With r²SCAN+rVV10, we obtain for HfTaSeTe$_3$ (Pm) a cell volume per atom of 27.5 A^3/atom.
With r²SCAN+rVV10 with HSE06 band edges, we obtain for Co substituting for Mg (CoMg) in Na$_{14}$Mg$_2$Te$_9$ (P-3) (at the chemical potential limit most favorable to the defect) an E$_f$(q = +2, E$_F$ = E$_{VBM}$) of 0.66 eV, an E$_f$(q = +1, E$_F$ = E$_{VBM}$) of 0.35 eV, an E$_f$(q = 0, E$_F$ = E$_{VBM}$) of 0.71 eV and an E$_f$(q = -1, E$_F$ = E$_{VBM}$) of 3.27 eV.
Calculations on Zn$_3$In$_2$Se$_6$ (R3) (calculated at 600 K) with r²SCAN+rVV10 yield an intragranular κ$_{lat}$ along the a axis (grain size 100 nm) of 1.3 W/(m·K), an intragrain lattice thermal conductivity along b for a grain size of 100 nm of 1.3 W/(m·K) and a lattice thermal conductivity along the c axis within a single 100 nm grain of 1.3 W/(m·K).
With r²SCAN, we obtain for the (011) surface of YCuS2 (P212121) (ending in Cu over S) a filled surface-state position with respect to the VB maximum of 0.10 eV, a surface LUMO depth below the bulk conduction band minimum of 0.29 eV and a directionally averaged tensile surface stress of 0.6 N/m.
Calculations on AgRuF6 (F-43m) with r²SCAN yield a VB1–VB2 splitting in the spin channel of the VBM of 0.00 eV.
Calculations on Rb$_2$OsO$_5$ (I4mm) (gap: HSE06) with an index that was given by hand (remark: with an index that was given by hand) yield a mask's best-focus shift between two pitches of 15.9 nm, a film thickness required to reach an optical density of 3 at 193 nm of 210 nm, a contrast for dense lines and spaces on the mask of 99.9 %, a film RI at 193 nm of 1.96 and a 193 nm k value of the film of 0.50.
Calculations on LiAl(SeO$_4$)$_2$ (P-4) with r²SCAN yield a D$_{calc}$ of 2.76 g cm⁻³, an energy above the lowest-energy combination of other phases of 54 meV atom⁻¹ and a cohesion energy of 4.16 eV/atom.
Calculations on Ba$_2$AgAl$_4$Si$_3$ (P-4m2) with r²SCAN yield a plasma energy ħω_p of 3.68 eV, an rms electron group velocity at E$_F$ of 6.03 ×10⁵ m/s, a bulk resistivity × electron mean free path of 25.0 ×10⁻¹⁶ Ω m², a lowest free-carrier plasma energy of 1.48 eV, a maximum plasma frequency of 4.38 eV and a resistivity × MFP along the best axis of 18.1 ×10⁻¹⁶ Ω m².
With r²SCAN, we obtain for Sr$_2$In$_4$Ga$_3$Al (P-4m2) an EFG tensor eigenvalue V$_{zz}$ for Sr of 1.60 ×10²¹ V/m², a Sr-site field-gradient asymmetry parameter of 0.28, a magnitude of e²qQ/h at the Sr site of 11.8 MHz, a frequency of the uppermost Sr NQR line of 1.96 MHz, an EFG tensor eigenvalue V$_{zz}$ for Al of -1.83 ×10²¹ V/m² and an Al-site field-gradient asymmetry parameter of 0.00.
Calculations on BaPd$_4$In$_2$ (I4/mcm) with r²SCAN yield an unscreened Drude plasma frequency ħω_p of 4.03 eV, an unscreened plasma energy (minimum over polarisation directions) of 3.60 eV, an energy of the lowest plasmon mode of 18.25 eV, a plasmonic FOM (−Re ε/Im ε) at 633 nm of 0.32, a solar absorptance of an opaque sample of 41 % and a visible light transmittance of a 10 nm film of 36 %.
With r²SCAN, we obtain for BaSrMg$_2$In$_2$ (P-3m1) a worst-axis ρ$_{0λ}$ of 33.9 ×10⁻¹⁶ Ω m².
With r²SCAN+U shifted to the HSE06 gap, we obtain for K4MnO4 (P-1) a calculated E$_{onset}$ − E$_g$ of 0.10 eV, a direct absorption onset at α = 10 μm⁻¹ of 3.76 eV, a direct absorption coefficient at 589 nm of 0.00 per μm and an ideal solar cell efficiency for a 0.5 μm thick absorber with direct absorption only of 9.4 %.
Calculations on In$_5$GaN$_3$As$_3$ (Cm) with MACE-MPA-0 (machine-learned potential) (remark: without LO-TO splitting) yield a highest-frequency Γ mode without LO–TO splitting of 444 1/cm.
With r²SCAN+D4, we obtain for a neutral N vacancy (next to 3 Al and 1 In) in InAl4N5 (Imm2) (50-atom cell, from the pure elements) (remark: doubtful: it includes the strain energy of another functional's geometry) an E$_{form}$ of 5.00 eV.
Calculations on HgGeS (Pmmn) with HSE06 with spin–orbit coupling yield an intrinsic S at 300 K of -3 μV/K, an intrinsic S at 600 K of -5 μV/K and an intrinsic S at 900 K of -10 μV/K.
Calculations on a (001)-oriented surface of CrIr$_3$ (Pmmn) (9.3-Å-thick slab) with PBEsol+DMFT yield a largest persistent d-electron local moment in the paramagnet of 1.129 μB, a largest instantaneous d-shell magnetic moment of 2.353 μB and a mass enhancement factor of 1.341.
Calculations on half-Heusler ScRhTe with r²SCAN with spin–orbit coupling (remark: The undoped crystal's own electrons and holes change the coefficient by 10 μV/K or more up to 10¹⁹ per cm³ at 900 K, and the second set's often at heavier doping and lower temperature too. Those values hang on the gap, and on giving electrons and holes the same relaxation time. r2SCAN usually makes a gap too narrow. HSE06 gives these bands a gap of 0.91 eV) yield an intrinsic S at 600 K of 134 μV/K and an intrinsic S at 900 K of 108 μV/K.
With r²SCAN, we obtain for La$_2$Cu$_2$O$_5$ (Pbam) ((001) in-plane biaxial strain of +2.4%) a longest Cu bond length in the first coordination shell of 1.983 angstrom and a strain along the (001) plane normal of -1.550 %.
With r²SCAN+rVV10, we obtain for CsC$_3$N$_3$Se$_3$ (C2/c) a specific heat capacity at constant volume c$_V$ (T = 298 K) of 0.443 J g⁻¹ K⁻¹.
Calculations on ScNb2Al (P4/mmm) with r²SCAN yield an unscreened Drude plasma frequency ħω_p of 3.58 eV, an unscreened plasma energy (minimum over polarisation directions) of 3.51 eV, an energy of the lowest plasmon mode of 17.02 eV, a plasmonic FOM (−Re ε/Im ε) at 633 nm of 0.13, a solar absorptance of an opaque sample of 37 % and a visible light transmittance of a 10 nm film of 20 %.
Calculations on electrons in Ag$_2$AuAsS$_4$ (I-4) with HSE06 with spin–orbit coupling yield a maximum S²σ/τ at 900 K for abs(S) ≥ 100 μV/K of 7.4 ×10¹⁰ W/(m K² s).
Calculations on LaZn$_2$Al$_4$ (Cmmm) with r²SCAN yield a modulus of rigidity of 40.2 GPa, a Young modulus of 103 GPa, a Poisson ratio (ν) of 0.29, a D$_{calc}$ of 4.77 g cm⁻³, a bulk modulus of 80.1 GPa and a universal anisotropy index A^U of 0.91.
Calculations on Y$_3$Pd$_2$Mg$_4$ (C2/m) with r²SCAN yield a density of states within about 0.2 eV of the Fermi energy of 0.532 states/eV per atom.
With r²SCAN, we obtain for CsRb$_2$LaF$_6$ (C2/m) a d$_{NN}$(La–F) of 2.33 angstrom, a d$_{NN}$(Rb–F) of 2.76 angstrom and a d$_{NN}$(Cs–F) of 2.90 angstrom.
With PBEsol, we obtain for RbAg$_2$Se$_2$ (P4/mmm) a cell volume per atom of 24.8 A^3/atom.
Calculations on a Nb-on-Ca antisite (NbCa) in Ca$_4$Nb$_2$O$_9$ (P2$_1$/c) (2d site at (0.5, 0, 0.5)) with r²SCAN with HSE06 band edges (remark: further charges may be stable) yield an unpaired electron number in the q = +3 state of 0.00, an unpaired electron number in the q = +2 state of 1, an unpaired electron number in the q = +1 state of 2 and an unpaired electron number in the q = 0 state of 3.
Calculations on Ti$_6$IrSn (Pm-3) with r²SCAN yield a shortest Ti–Ti bond length of 2.42 angstrom, a d$_{NN}$(Ti–Ir) of 2.82 angstrom and a d$_{NN}$(Ti–Sn) of 2.89 angstrom.
With r²SCAN, we obtain for SrMgAu$_2$Al$_2$ (P-3m1) a calculated SOC-corrected band gap of 0.00 eV.
Calculations on Ce2O2S (P-3m1) with r²SCAN yield a 300 K effective density of valence-band states N$_V$ of 1.4e+20 per cm³, a VB1–VB2 splitting in the spin channel of the VBM of 0.21 eV and a magnitude of the VBM offset between spin channels of 2.83 eV.
With PBEsol, we obtain for Mg$_3$Ni$_2$Pd$_4$Sb$_3$ (Imm2) a formation energy per atom of -0.47 eV/atom.
With evGW0@r²SCAN, we obtain for TiSiC$_2$ (P-4m2) (-2% strain applied along the [001] axis) a calculated minimum direct energy gap of 1.033 eV.
With r²SCAN, we obtain for CoPt5As (P4/mmm) a DOS(E$_F$) (with SOC) of 0.44 per eV per atom.